Computed values

When orthorhombic Ti3VO8 (Immm, #71) is calculated with GGA-PBEsol, the unit-cell volume (Z = 2) is 243.9 Å³.